We ran r2SCAN+rVV10 shifted to the HSE06 gap on monoclinic Sr₄GeI₄ (#12) and found that its refractive index at 589 nm (along b) is 2.54, its refractive index at 589 nm (at 7° from c) is 2.79 and its refractive index at 589 nm (nearly perpendicular to the bc plane) is 2.95.